Q: What does r2SCAN give for ZnAlReO3N (P-4m2)?
A: The formation enthalpy is -1.90 eV/atom.

Task: estimate the HSE06 result for PbSnSSe (Cm).
Answer: formation enthalpy -0.48 eV/atom

Task: estimate the r2SCAN result for Ti2GaSi (Amm2).
Answer: formation enthalpy -0.64 eV/atom

Q: What does r2SCAN give for VRuPt2 (P4/mmm)?
A: The formation enthalpy is -0.43 eV/atom.

Q: What does r²SCAN+U give for FeTi2(PO4)3 (R-3c)?
A: The formation enthalpy is -2.68 eV/atom.

Task: estimate the r2SCAN result for a random alloy of Hf0.733Zr0.267C (Fm-3m).
Answer: formation enthalpy -1.06 eV/atom

Q: What does r²SCAN+D4 give for α-Zr (P63/mmc)?
A: The formation enthalpy is 0.01 eV/atom.

Q: What does r2SCAN give for BaSr2Y2Cu2PtO10 (Cm)?
A: The formation enthalpy is -2.42 eV/atom.